Simulation summary

According to r²SCAN, MgRhGe in No. 62 has a formation enthalpy of -0.60 eV/atom.